Formula & Symmetry & Method & Result \\
\hline
BiKNb$_{2}$O$_{6}$ & I$\bar{4}$2m & LDA & unit cell volume (Z = 2) 252.5 Å³ \\
Ga$_{4}$PSb$_{3}$ & P$\bar{4}$3m & rev-vdW-DF2 & unit cell volume 215.9 Å³; number of atoms in the cell 8 \\
Ge$_{2}$HfPd$_{2}$Zr & Cm & PET-OMAD-S (machine-learned potential) & volume of the conventional unit cell (12 atoms) 206.0 Å³ \\
Hf$_{3}$O$_{8}$Ti & Pmm2 & PET-MAD-S 1.6 (machine-learned potential) & cell volume V 130.7 Å³; number of formula units Z 1 \\
In3Al2P4N & R3m & r2SCAN & unit cell volume (hexagonal axes) 643.2 Å³; number of atoms in the cell 30 \\
carobbiite (FK) & - & r2SCAN & unit cell volume (Z = 4) 150.3 Å³ \\
PbHgI4 & P1 & r2SCAN+rVV10 & unit-cell volume (Z = 1) 248.0 Å³ \\
MnPdTe$_{2}$ & P$\bar{3}$m1 & SevenNet-0 (machine-learned potential) & unit cell volume (Z = 1) 91.39 Å³ \\